{"compound": "Ti3VCN", "space_group": "Imm2", "method": "PET-OMAD-S (machine-learned potential)", "conventional cell volume (Z = 2) [Å³]": 145.8}
{"compound": "MgPt5Zn2", "space_group": "I4/mmm", "method": "r²SCAN", "unit cell volume (16 atoms) [Å³]": 235.5}